DFT results

Crystal & Space group & Functional & Result & observed \\
\hline
Fr$_2$Ta$_4$O$_{11}$ & P$\bar{3}$m1 & DFT (r2SCAN) & ρ 8.78 g/cm3 & - \\
Gd$_4$In$_2$O$_9$ & C2/m & DFT (r2SCAN) & ρ 8.06 g/cm3; formation energy with respect to competing phases 19 meV/atom; crystal binding energy relative to isolated atoms 6.18 eV/atom & - \\
SOF$_4$ & Imm2 & r2SCAN+rVV10 & ρ 2.59 g/cm3; crystal binding energy relative to isolated atoms 3.26 eV/atom & - \\
CsTlC$_4$O$_4$ & I$\bar{4}$m2 & DFT (r2SCAN) & ρ 3.98 g/cm3; crystal binding energy relative to isolated atoms 5.29 eV/atom & - \\
Th$_3$IrAl$_3$Si$_2$ & P$\bar{6}$2m & DFT (r2SCAN) & ρ 8.96 g/cm3; crystal binding energy relative to isolated atoms 5.75 eV/atom; total density of states (TDOS) at E$_F$ 0.528 per eV per atom & - \\
Ba2CoTaO6 & R-3m & r2SCAN+U & ρ 7.60 g/cm3; formation energy with respect to competing phases 42 meV/atom & - \\
Ba$_3$Gd$_2$Y$_2$O$_9$ & R3 & DFT (r2SCAN) & ρ 6.28 g/cm3; formation energy with respect to competing phases 10 meV/atom; crystal binding energy relative to isolated atoms 6.42 eV/atom & - \\
LiGa$_2$IBr$_6$ & C2 & r2SCAN+rVV10 & ρ 3.48 g/cm3; crystal binding energy relative to isolated atoms 2.82 eV/atom & - \\
YbCuBi & P6$_3$mc & DFT (PBE) & ρ 10.37 g/cm3; formation energy with respect to competing phases 40 meV/atom; crystal binding energy relative to isolated atoms 3.03 eV/atom; total density of states (TDOS) at E$_F$ 0.26 per eV per atom & - \\
Ca$_3$GaAs$_3$ & Pnma & r2SCAN+rVV10 & ρ 4.06 g/cm3; formation energy with respect to competing phases -21 meV/atom; crystal binding energy relative to isolated atoms 3.90 eV/atom & density = 4.02 g/cm³ (orthorhombic, calculated from X-ray cell) \\
LaThAl$_4$ & P6/mmm & DFT (r2SCAN) & ρ 5.41 g/cm3; crystal binding energy relative to isolated atoms 4.55 eV/atom; total density of states (TDOS) at E$_F$ 0.448 per eV per atom & - \\
Mn2Mo3O8 & R3m & r2SCAN+U+rVV10 & ρ 5.69 g/cm3; formation energy with respect to competing phases 169 meV/atom & Mn2Mo3O8 (P63mc): density = 5.85 g/cm³ (X-ray lattice constants) \\